Calculated properties

- wurtzite ZnS (space group P63mc), Zn 2p3/2 core level: HSE06 core-level binding energy referenced to the VBM 1017.87 eV
- LiSrAlSb2 (space group P3m1): r2SCAN+rVV10 3p orbital population per Al atom (occupied states) 1.9, 5s orbital population per Sb atom (occupied states) 1.6, band center ε_5s − E_VBM of occupied Sb states -9.30 eV, 5p orbital population per Sb atom (occupied states) 4.3, band center ε_5p − E_VBM of occupied Sb states -2.24 eV